Simulation summary

We ran r²SCAN on Fe₈Ga₂Sn (C2/m) and found that its calculated band gap is 0.00 eV.
We ran HSE06 on Ru₅Si₄W (P4/mmm) and found that its calculated band gap is 0.00 eV.
When L1₂-ordered AgPt₃ (+1.6% uniaxial strain parallel to [001]) is calculated with HSE06, the calculated band gap is 0.00 eV.
We ran HSE06 on LiRbS₃U (Cmcm) and found that its calculated band gap is 2.71 eV.